LDA run on Sr2Sn [Fm-3m] finished: theoretical smallest valence-to-conduction band gap at the same k-point = 0.384 eV
r2SCAN+U run on monoclinic Na₃VF₆, (010)-oriented surface, F-terminated, with F beneath finished: theoretical surface bandgap Eg = 1.37 eV